Computed values

Ba3Ag2Al9 [Immm] / DFT-r2SCAN / incompressibility: 51 GPa
Ni(OH)2 [P-3m1] / r²SCAN+U+rVV10 / incompressibility: 73 GPa; vs experiment: bulk modulus = 88 GPa
MoV2 [Fd-3m] / PET-OMAD-S (machine-learned potential) / incompressibility: 213 GPa
mu-Nb6Co7 / DFT-r2SCAN / incompressibility: 200 GPa
Cu2Zn3(PO4)4 [P1] / r²SCAN+U / incompressibility: 57 GPa
GeS2 [I-42d] / DFT-r2SCAN / incompressibility: 24 GPa; vs experiment: GeS2 (amorphous): bulk modulus = 13.5 GPa
CoPd5P [P4/mmm] / DFT-r2SCAN / incompressibility: 179 GPa
CaSc2Pt2 [I4/mmm] / DFT-r2SCAN / incompressibility: 90 GPa
A15 Mo3Al [Pm-3n] / DFT-r2SCAN / incompressibility: 236 GPa
ordered SrSe0.25Te0.75 [Cmmm] / DFT-r2SCAN / incompressibility: 37 GPa
K2Sc6Se6S3 [P63/mcm] / DFT-r2SCAN / incompressibility: 46 GPa
CaLa2MoO6 [P21/c] / r²SCAN+U / incompressibility: 146 GPa
Al3AsSe3 [Cm] / r²SCAN+rVV10 / incompressibility: 47 GPa
PbCdSSe [P2/m] / PET-OMAD-S (machine-learned potential) / incompressibility: 61 GPa
Mg2Hg7Se2S7 [Imm2] / r²SCAN+rVV10 / incompressibility: 59 GPa
BaEuIrZn6 [P3m1] / DFT-r2SCAN / incompressibility: 48 GPa